r2SCAN predicts that tetragonal InIr₂Sc (P4/mmm) has a K0 of 191 GPa.
SevenNet-0 (machine-learned potential) gives CrNi5 (F-43m) (remark: not the ground state) a softest optical mode frequency at q = 0 (negative if unstable) of -88.95 cm^-1.
PBEsol predicts that trigonal Zn₅CdS₄Se₂ (P3m1) has an effective mass of electrons of 0.13 m₀.
r²SCAN + SOC gives α-cadmium diphosphide a SOC-induced valence-band spin splitting of 0.00 meV and a spin-splitting energy ΔE (CB) of 10 meV.
r²SCAN + SOC predicts that p-type transport in monoclinic Sr₂MgB₂O₆ (C2/m) has a Seebeck coefficient at 900 K and a carrier concentration of 1e+18 cm⁻³ of 779 μV/K, a Seebeck coefficient at 900 K and a carrier concentration of 1e+19 cm⁻³ of 581 μV/K, a Seebeck coefficient at 900 K and a carrier concentration of 1e+20 cm⁻³ of 383 μV/K and a Seebeck coefficient at 900 K and a carrier concentration of 1e+21 cm⁻³ of 189 μV/K.
r²SCAN+SOC predicts that a neutral Au-on-Ag antisite (10-fold site) in Au8Ag3Ga2 (Cmmm) (26-atom cell, from the pure elements) (remark: doubtful: it includes the strain energy of another functional's geometry) has a defect formation energy of 0.13 eV.
r²SCAN+D3(BJ) gives hexagonal SnAuLa (P6₃mc) ((0001) plane strained biaxially by -2%) a cell volume per atom of 25.6 A^3/atom.
r²SCAN+rVV10 gives rhombohedral Al₂Zn₃Te₆ (R3) (absolute temperature 600 K) an intragrain lattice thermal conductivity along a for a grain size of 100 nm of 1.4 W m⁻¹ K⁻¹, a b-axis lattice thermal conductivity of a single 100 nm grain of 1.4 W m⁻¹ K⁻¹ and a κL along c in a single 100 nm grain of 1.4 W m⁻¹ K⁻¹.
r²SCAN+U gives FeScTeO6 (P42nm) a highest phonon frequency ω_max of 782 cm^-1, an average phonon frequency of 393 cm^-1, a first-moment Debye temperature of 753 K, a maximum phonon gap width Δω_max of 8 cm^-1, a zero-point energy (ZPE) of 73.0 meV per atom and a cv at 298 K of 0.508 kJ/(kg K).
r2SCAN predicts that Ni6SbAs (P4/mmm) has a K0 of 176 GPa.
r2SCAN predicts that Cs2CdZn2O4 (C2/m) (remark: doubtful) has a harmonic mean of the directional hole effective masses of 1.984 m₀.
r2SCAN predicts that rhombohedral Ga₂Ir₃Mg₂ (R3̄m) has a product of resistivity and electron mean free path along the least favourable axis of 18.8 ×10⁻¹⁶ Ω m².
r2SCAN gives orthorhombic Pd₂Ba₂Si (Fdd2) a plasmonic quality factor −ε1/ε2 at 633 nm of 0.30, a fraction of incident sunlight absorbed by an opaque specimen of 48 %, a daylight transmittance of a 10 nm film of 36 %, a hyperbolic window width of 0.00 eV and a mean ε2 over 800–2500 nm (interband only, no Drude term) of 28.
r²SCAN+rVV10 and r²SCAN predicts that triclinic Al₂MgTeSe₃ (P1) has an αe of 0.688, an electron polaron binding energy of 28 meV, an electron-polaron mass m_pol of 0.43 m₀, a Fröhlich electron-phonon coupling parameter for holes of 1.29 and an Eb (hole polaron) of 52 meV.
r²SCAN + SOC gives electrons as charge carriers in cubic HfMg₆O₈ (Fm3̄m) a Seebeck coefficient at 300 K and a carrier concentration of 1e+18 cm⁻³ of -369 μV/K, a Seebeck coefficient at 300 K and a carrier concentration of 1e+19 cm⁻³ of -182 μV/K and a Seebeck coefficient at 300 K and a carrier concentration of 1e+20 cm⁻³ of -53 μV/K.
r²SCAN+U gives monoclinic FeCoLi₂O₄ (C2/c) an energy above the hull (EAH) of 92 meV per atom and a ρ of 4.44 g/cm3.
r2SCAN predicts that orthorhombic AmScSe₃ (Cmcm) has a N(EF) including spin-orbit coupling of 1.03 per eV per atom.
r2SCAN gives tetragonal FeCrV₂ (P4/mmm) a product of resistivity and electron mean free path along the least favourable axis of 13.7 ×10⁻¹⁶ Ω m² and a transport spin polarisation of -1 %.
r²SCAN+rVV10 predicts that rhombohedral U₃Tl₃LiS₈ (R3̄m) has a ΔHf of -1.33 eV per atom.
r²SCAN+rVV10 with HSE06 band edges predicts that a BaZrO₃ (110) [Pm3̄m]/ZnTe (110) [F4̄3m] stack has a valence band lineup (BaZrO₃ measured from ZnTe) of -3.23 eV and a conduction band lineup (BaZrO₃ measured from ZnTe) of -0.583 eV.
r2SCAN gives tetragonal Pd₆TiLa (P4/mmm) a La 5d orbital occupancy per atom of 2.3, an occupied La 5d band center relative to the Fermi level of -3.08 eV, a La 4f orbital occupancy per atom of 0.3, an occupied La 4f band center relative to the Fermi level of -2.69 eV, a Ti 3d orbital occupancy per atom of 2.6 and an occupied Ti 3d band center relative to the Fermi level of -2.67 eV.
r²SCAN+rVV10 predicts that SrPdSb3 (Pbcm) has a Sr 4d projected DOS at the Fermi level (states/eV per Sr atom) of 0.33, a Pd 4d projected DOS at the Fermi level (states/eV per Pd atom) of 0.32, a Sb 5s projected DOS at the Fermi level (states/eV per Sb atom) of 0.052 and a Sb 5p projected DOS at the Fermi level (states/eV per Sb atom) of 0.44.
Experiment gives NaCl (Fm-3m) a zone-centre TO phonon of 164 cm⁻¹ (approximate, single infrared absorption band). B3LYP gives halite (sodium chloride) a Γ-point TO mode frequency of 148 cm^-1.
PET-MAD-S 1.6+D3(BJ) (machine-learned potential) predicts that triclinic Hf₂S₄Br₃Cl (P1) has an arithmetic mean of the Voigt and Reuss shear moduli of 14.87 GPa, a Young's modulus E in the Hill approximation of 36.68 GPa, a maximum phonon frequency at Γ (simulation cell) of 535.8 cm^-1, a HfS₂Br₂–HfS₂Cl₂ mixing energy (P1̄ endmembers as reference) of 1.502 meV per atom and an isotropic Poisson ratio (VRH) of 0.233.
r2SCAN predicts that hexagonal GaPd₂Mg (P6₃/mmc) has a K0 of 113 GPa.
PET-OMat-S (machine-learned potential) gives Ag7Zr6F31 (R-3) (+1% uniaxial strain along [11-20], other dimensions held) a strain energy Es of 0.466 meV per atom and a uniaxial stress (+ tensile, − compressive) of 1.134 GPa.
r2SCAN gives orthorhombic PdErP (Pnma) a fraction of incident sunlight absorbed by an opaque specimen of 56 %, a daylight transmittance of a 10 nm film of 24 %, a hyperbolic window width of 0.00 eV and a mean ε2 over 800–2500 nm (interband only, no Drude term) of 9.9.
r2SCAN predicts that monoclinic La₆O₅N (C2/m) has a density of states at the Fermi level of 0.42 per eV per atom.
r²SCAN+rVV10 gives Rb2Mn3S4 (Ibam) an electron effective mass along a of 2.4 m₀, an electron effective mass along b of 8.6 m₀ and a me* along c of 18 m₀.
HSE06 predicts that monoclinic IrGaSe₃ (P2₁/m) has a computed bandgap of 1.55 eV.
HSE06 predicts that Sr2In2O5 (C2/m) has a computed min. direct gap of 3.43 eV and a computed electronic band gap Eg with SOC included of 3.03 eV.
r²SCAN + SOC predicts that p-type transport in tetragonal CdCuAgGeSe₄ (I4̄) (remark: The undoped crystal's own electrons and holes change the coefficient by 10 μV/K or more up to 10¹⁸ per cm³ at 300 K, up to 10¹⁹ at 600 K and up to 10²⁰ at 900 K, and the second set's often at heavier doping and lower temperature too. Those values, of which some even have their sign reversed, hang on the gap, and on giving electrons and holes the same relaxation time. r2SCAN usually makes a gap too narrow. HSE06 gives these bands a gap of 0.76 eV) has a (S²σ/τ)_max at T = 300 K subject to abs(S) ≥ 100 μV/K of 11 ×10¹⁰ W/(m K² s).